{"compound": "CsRbNi18In16Sb4", "space_group": "R3m, No. 160", "method": "r²SCAN+rVV10, for its lowest face", "γs [J/m2]": 0.12}